At the r2SCAN level, Zr3GeO in Cmcm shows a volume of the conventional unit cell of 335.9 Å³ and a number of atoms in the cell of 20. According to r2SCAN, Y2NiMn5O12 in Immm has a volume of the unit cell of 411.6 Å³ and a number of atoms in the cell of 40.